r2SCAN+rVV10 run on tetragonal Ag7TlSe in I4/mmm, #139 finished: total spin moment per formula unit = 0.00 μB
DFT-PBEsol run on monoclinic ZrV2TaN4 in P2/m, #10 (remark: doubtful: the run may have ended in a false, metastable or unconverged electronic or spin state) finished: total spin moment = 0.28 μB per formula unit
DFT (r2SCAN) run on tetragonal Zn2GaTaN4 in I-4, #82 finished: net magnetic moment = 0.00 μB/formula unit
hybrid DFT (HSE06) run on PbMgF6 in R-3 finished: total spin moment per formula unit = 0.00 μB
DFT (r2SCAN) run on trigonal Ni5Ir10Au3 in P-3m1, #164 (remark: the magnetic order is undecided) finished: net moment m per formula unit = 3.89 μ_B
DFT (r2SCAN) run on ZrTi2PdO in Cmcm finished: net moment = 0.00 μB/formula unit
r2SCAN+rVV10 run on ZnNiF6 in P42nm finished: total spin moment per formula unit = 0.00 μB
PBE+U run on rhombohedral NaFe5O8 in R-3m, #166 finished: total magnetic moment = 5.00 μB per formula unit
DFT-PBEsol run on orthorhombic CoRu2PtNi3 in Imm2, #44 (remark: another spin order may be lower) finished: total spin moment = 1.62 μB per formula unit
DFT (r2SCAN) run on orthorhombic AuO in Pbcn, #60 finished: magnetic moment = 0.00 μB/formula unit
DFT (r2SCAN) run on beta-chromium(III) phosphate (remark: not the ground state) finished: total magnetic moment = 3.0 μB per formula unit
DFT (r2SCAN) run on tetragonal SrIr2Sb2 in I4/mmm, #139 finished: magnetic moment per formula unit = 0.00 μB
DFT (r2SCAN) run on ErCoB4 in Pbam (remark: 4f moments left out; the magnetic order is undecided) finished: net magnetic moment = 0.00 μB/formula unit
r2SCAN+D4 run on chalcostibite copper antimony disulfide finished: net moment m per formula unit = 0.00 μ_B
r2SCAN+rVV10 run on tetragonal CdBe4Te5 in I-4, #82 finished: total spin moment = 0.00 μB/formula unit
hybrid DFT (HSE06) run on Na4LiTlSe4 in I222 finished: net magnetic moment = 0.00 μB per formula unit
hybrid DFT (HSE06) run on tetragonal MgHg4Te5 in I-4m2, #119 finished: net moment per formula unit = 0.00 μB
DFT (r2SCAN) run on cubic ZrRhBi in F-43m, #216 finished: total spin moment per formula unit = 0.00 μB
DFT (r2SCAN) run on tetragonal RaRh2Ge2 in I4/mmm, #139 finished: magnetic moment = 0.00 μB/formula unit
r2SCAN+rVV10 run on triclinic Mg8Hg22BeRhSe32 in P1, #1 finished: magnetic moment = 0.00 μB per formula unit
DFT (r2SCAN) run on cubic Mn2GaSe4 in Fd-3m, #227 finished: magnetic moment = 9.0 μB per formula unit
DFT (r2SCAN) run on Mn3C2 in R-3c finished: magnetic moment per formula unit = 6.77 μB
DFT-PBEsol run on hexagonal Co3Mn in P-6m2, #187 (remark: doubtful) finished: magnetic moment = 2.67 μB/formula unit
DFT (r2SCAN) run on hexagonal YAuSb in P63/mmc, #194 finished: magnetic moment = 0.00 μB per formula unit